[r²SCAN] amorphous Sn46Hf30Zn14In10 oxide (remark: a learned potential made the glass): total dielectric constant (electronic + ionic) = 15.817
[r²SCAN] amorphous In₂O₃-HfO₂ (31.9 mol% HfO₂, balance In₂O₃) (remark: a learned potential made the glass): total dielectric constant (electronic + ionic) = 16.503
[r²SCAN] amorphous Zn₀.₇₅Sn₀.₁₆In₀.₀₉O₁.₂₀₅ (remark: a learned potential made the glass): total dielectric constant (electronic + ionic) = 13.818
[r²SCAN] amorphous La₂O₃-HfO₂-ZrO₂ (37.2 mol% HfO₂ and 24.8 mol% ZrO₂, balance La₂O₃) (remark: a learned potential made the glass): total dielectric constant (electronic + ionic) = 23.330
[r²SCAN] amorphous Zr₀.₄₂Al₀.₃Hf₀.₂₈O₁.₅₉N₀.₁₈ (remark: a learned potential made the glass): total dielectric constant (electronic + ionic) = 20.542
[r²SCAN] amorphous SiO₂-Al₂O₃-La₂O₃-B₂O₃ (14.9 mol% Al₂O₃, 11.7 mol% La₂O₃ and 3.2 mol% B₂O₃, balance SiO₂) (remark: a learned potential made the glass): total dielectric constant (electronic + ionic) = 7.633
[r²SCAN] amorphous Al₀.₆Sc₀.₂₁Si₀.₁₄Hf₀.₀₅O₀.₉₅N₀.₄₃ (remark: a learned potential made the glass): total dielectric constant (electronic + ionic) = 12.290
[r²SCAN] amorphous Se₅₆Sb₃₀Ge₇S₇ (remark: a learned potential made the glass): total dielectric constant (electronic + ionic) = 23.801
[r²SCAN] amorphous HfO₂-doped Al₂O₃ (19.8 mol% HfO₂) (remark: a learned potential made the glass): total dielectric constant (electronic + ionic) = 9.065
[r²SCAN] amorphous SnO₂-ZnO-Ga₂O₃ (40.8 mol% ZnO and 4.7 mol% Ga₂O₃, balance SnO₂) (remark: a learned potential made the glass): total dielectric constant (electronic + ionic) = 14.467
[r²SCAN] amorphous Si₀.₈₂Al₀.₁Ba₀.₀₈O₀.₄₃N₀.₉₆ (remark: a learned potential made the glass): total dielectric constant (electronic + ionic) = 8.469
[r²SCAN] amorphous Te₅₉Ge₂₈In₈Se₅ (remark: a learned potential made the glass): total dielectric constant (electronic + ionic) = 26.466
[r²SCAN] amorphous Al₂O₃/MgO-doped SiO₂ (18.3 mol% Al₂O₃ and 5.9 mol% MgO) (remark: a learned potential made the glass): total dielectric constant (electronic + ionic) = 4.977
[r²SCAN] amorphous Zn51Ga26Mg23 oxide (remark: a learned potential made the glass): total dielectric constant (electronic + ionic) = 10.984
[r²SCAN] amorphous In₂O₃-Ga₂O₃-ZnO-SnO₂ (17.8 mol% Ga₂O₃, 16.9 mol% ZnO and 13.6 mol% SnO₂, balance In₂O₃) (remark: a learned potential made the glass): total dielectric constant (electronic + ionic) = 14.580
[r²SCAN] amorphous HfO₂-Lu₂O₃-SiO₂ (17 mol% Lu₂O₃ and 11.7 mol% SiO₂, balance HfO₂) (remark: a learned potential made the glass): total dielectric constant (electronic + ionic) = 15.577
[r²SCAN] amorphous Al₂O₃-B₂O₃-SiO₂-CaO (18.6 mol% SiO₂, 16.9 mol% B₂O₃ and 11.9 mol% CaO, balance Al₂O₃) (remark: a learned potential made the glass): total dielectric constant (electronic + ionic) = 7.335
[r²SCAN] amorphous In₂O₃-Ga₂O₃-WO₃ (34.3 mol% Ga₂O₃ and 14.8 mol% WO₃, balance In₂O₃) (remark: a learned potential made the glass): total dielectric constant (electronic + ionic) = 14.631
[r²SCAN] amorphous Al₂O₃-SiO₂ (38.7 mol% SiO₂, balance Al₂O₃) (remark: a learned potential made the glass): total dielectric constant (electronic + ionic) = 8.117
[r²SCAN] amorphous Sn69Zn31 oxide (remark: a learned potential made the glass): total dielectric constant (electronic + ionic) = 14.436
[r²SCAN] amorphous Si₀.₈₅B₀.₁₅O₀.₃₅N₁.₀₅ (remark: a learned potential made the glass): total dielectric constant (electronic + ionic) = 7.068
[r²SCAN] amorphous Nb₂O₅-TiO₂-SiO₂ (24.6 mol% TiO₂ and 21.5 mol% SiO₂, balance Nb₂O₅) (remark: a learned potential made the glass): total dielectric constant (electronic + ionic) = 19.7
[r²SCAN] amorphous ZnO-Al₂O₃-WO₃-MgO (12.4 mol% Al₂O₃, 11.2 mol% WO₃ and 5.6 mol% MgO, balance ZnO) (remark: a learned potential made the glass): total dielectric constant (electronic + ionic) = 13.113
[r²SCAN] amorphous Al49Ta30Hf21 oxide (remark: a learned potential made the glass): total dielectric constant (electronic + ionic) = 12.594
[r²SCAN] amorphous Hf₀.₃₇Zr₀.₃₃Al₀.₃O₁.₄₆N₀.₂₆ (remark: a learned potential made the glass): total dielectric constant (electronic + ionic) = 19.764
[r²SCAN] amorphous Ge8As7Se78S7 (remark: a learned potential made the glass): total dielectric constant (electronic + ionic) = 8.789
[r²SCAN] amorphous Si₀.₉Ba₀.₁O₀.₄₁N (remark: a learned potential made the glass): total dielectric constant (electronic + ionic) = 8.813
[r²SCAN] amorphous Al45Sr33Hf22 oxide (remark: a learned potential made the glass): total dielectric constant (electronic + ionic) = 11.617
[r²SCAN] amorphous Si₀.₆₅Sr₀.₂B₀.₁₅O₀.₇₄N₀.₆₆ (remark: a learned potential made the glass): total dielectric constant (electronic + ionic) = 7.417
[r²SCAN] amorphous GeO₂-TeO₂ (44 mol% GeO₂, balance TeO₂) (remark: a learned potential made the glass): total dielectric constant (electronic + ionic) = 14.841
[r²SCAN] amorphous Al₂O₃-Y₂O₃-SiO₂-TiO₂ (18.6 mol% SiO₂, 15.3 mol% Y₂O₃ and 11.9 mol% TiO₂, balance Al₂O₃) (remark: a learned potential made the glass): total dielectric constant (electronic + ionic) = 10.777
[r²SCAN] amorphous Ge31As12Te47Se10 (remark: a learned potential made the glass): total dielectric constant (electronic + ionic) = 16.721